Calculated properties

## Pt$_2$Sr$_2$H(10$\bar{1}$0) surface [P$\bar{6}$m2, hexagonal]
DFT-r2SCAN results
surface energy σ: 0.7 J m⁻²

## MoNbCuS$_4$(101) surface [Pmm2, orthorhombic]
DFT-r2SCAN results
surface energy σ: 1.3 J m⁻²

## stumpflite (PtSb), (10$\bar{1}$0) facet
DFT-PBE results
surface energy σ: 0.6 J m⁻²

## ordered In$_{0.5}$Al$_{0.5}$Sb(11$\bar{2}$0) surface [P3m1, trigonal], film 8.9 angstroms in thickness
SevenNet-l3i5 (machine-learned potential) results
surface energy σ: 0.3 J m⁻²

## MnCdTe$_2$(11$\bar{2}$0) surface [P$\bar{3}$m1, trigonal], film 8.3 angstroms in thickness
PET-OMat-S (machine-learned potential) results
surface energy σ: 0.1 J m⁻²

## Pd$_2$YP$_2$(001) surface [I4/mmm, tetragonal]
r2SCAN+rVV10 results
surface energy σ: 1.2 J m⁻²

## Al$_2$PtLi(111) surface [Fm$\bar{3}$m, cubic]
r2SCAN+rVV10 results
surface energy σ: 1.5 J m⁻²

## Hg$_3$Te$_2$(10$\bar{1}$3) surface [P$\bar{3}$m1, trigonal]
DFT-r2SCAN results
remark: perhaps lowered by a distortion
surface energy σ: 0.0 J m⁻²

## ScAl3C3 [P63/mmc], (10-12) surface
DFT-r2SCAN results
surface energy σ: 2.3 J m⁻²

## GeSi$_2$N$_4$(010) surface [P2$_1$/m, monoclinic], film 7.4 angstroms in thickness
PBE+D3 results
remark: doubtful: it includes the strain energy of another functional's geometry
surface energy σ: 2.6 J m⁻²

## ordered In$_{0.5}$Ga$_{0.5}$As$_{0.5}$Sb$_{0.5}$(11$\bar{2}$0) surface [R3m, rhombohedral], film 6.6 angstroms in thickness
DFT-PBE results
surface energy σ: 0.3 J m⁻²

## Ta$_2$ZnO$_6$(001) surface [C2, monoclinic], film 17.5 angstroms in thickness
DFT-PBEsol results
surface energy σ: 1.4 J m⁻²

## Mo$_4$VB$_2$As(001) surface [I4/mcm, tetragonal]
r2SCAN+rVV10 results
surface energy σ: 2.4 J m⁻²

## Fe [Fm-3m], (001) surface, 20.5 Å film
EAM (force field) results
surface energy σ: 1.5 J m⁻²
experiment: Fe (δ, Im-3m): mean surface energy 1.91 J/m² (at melting point, in argon, zero creep)

## CsCl-type AlNi(110) surface, film 22.3 angstroms in thickness
DFT-PBEsol results
surface energy σ: 1.8 J m⁻²

## Hg$_2$K(110) surface [Imma, orthorhombic], film 11.2 angstroms in thickness
MACE-MPA-0 (machine-learned potential) results
surface energy σ: 0.2 J m⁻²

## alpha-cristobalite SiO$_2$(100) surface, film 10.0 angstroms in thickness
SevenNet-0 (machine-learned potential) results
surface energy σ: 1.9 J m⁻²
experiment: SiO2 (amorphous): mean surface energy 0.259 J/m² (296 K, surface enthalpy, dried precipitated silica gel, heat of solution calorimetry)

## InMgLa(21$\bar{3}$1) surface [P$\bar{6}$2m, hexagonal]
DFT-r2SCAN results
surface energy σ: 1.0 J m⁻²

## Zr2Ir2Zn [Immm], (101) surface
DFT-r2SCAN results
surface energy σ: 1.8 J m⁻²

## NiSe$_2$(110) surface [Fd$\bar{3}$m, cubic], spin polarisation off
r2SCAN+rVV10 results
surface energy σ: 0.7 J m⁻²

## BeO$_2$H$_2$(110) surface [Cmc2$_1$, orthorhombic]
r2SCAN+rVV10 results
surface energy σ: 0.3 J m⁻²

## NaCl-type BaS(110) surface, film 11.2 angstroms in thickness
MACE-MPA-0 (machine-learned potential) results
surface energy σ: 0.7 J m⁻²

## BiTlSeTe(11$\bar{2}$0) surface [R3m, rhombohedral], film 4.4 angstroms in thickness
SevenNet-l3i5 (machine-learned potential) results
surface energy σ: 0.1 J m⁻²

## PbPd$_4$GeAs$_2$(101) surface [Imm2, orthorhombic]
r2SCAN+rVV10 results
surface energy σ: 1.0 J m⁻²